## Fe3CoGa in Cm
the RPA on formation and cohesion (on r²SCAN's orbitals) results
RPA atomization energy per atom: 4.03 eV per atom